Simulation summary

Compound & Symmetry & System & Functional & Remark & Result \\
\hline
CeRbSe$_4$ & No. 125 & - & r²SCAN+rVV10 & - & mean electron mass 0.98 electron masses \\
WSe$_5$ & No. 4 & - & r²SCAN+rVV10 & - & volume 25 Å³ per atom \\
GaMg$_2$SbN$_4$ & No. 31 & - & HSE06 & - & volume 13 Å³ per atom \\
Sc$_2$Gd$_2$BI$_5$ & No. 12 & - & r²SCAN+rVV10 & - & mean Bader charge (Gd) 1.51 e; mean Bader charge (Sc) 1.53 e; mean Bader charge (B) -2.44 e; mean Bader charge (I) -0.73 e \\
PtRhSr$_4$(001) surface & No. 15 & film 11.1 angstroms in thickness & r2SCAN & - & density of states within about 0.2 eV of the Fermi level 0.532 states/eV per atom \\
IrLa$_2$O$_5$ & No. 82 & N$_{O}$ (next to 1 Ir), 1 out of 20 & HSEsol & - & density of states within about 0.4 eV of the Fermi level 0.028 states/eV per atom; spin polarisation near the Fermi level -35.15 %; net spin moment of the cell 1 μB; largest spin moment on one atom 1.383 μB \\
Cr$_3$Si–Si(110) interface, with interfacial Te & - & - & r2SCAN & - & interface energy 1.88 J/m² \\
Ca5Pt4 & C2/m & - & r2SCAN & - & bulk modulus 62 GPa \\
silver (Ag) & No. 225 & diffusion of interstitial nitrogen, fcc & r2SCAN & - & migration barrier (in all three dimensions) 0.68 eV \\
Al$_3$Ga$_4$NAs$_6$ & No. 160 & cell parameters taken from Ga$_4$Al$_3$NP$_6$ & r2SCAN & - & theoretical band gap 0.4 eV \\
Mg2ZrIn3 & P4/mmm & (102) surface & r2SCAN & - & surface energy 0.8 J/m² \\
α-alumina & - & nearest-neighbor C$_{O}$–C$_{Al}$ pair & r2SCAN & C_Al–C_O(+5) may not be converged; the host may rearrange around C_Al–C_O(+5); C_O(+4) may not be converged; a level of C_Al–C_O may be missing & binding energy (positive if they attract) (C_Al(+1) + C_O(+4) → C_Al–C_O(+5)) 2.73 eV \\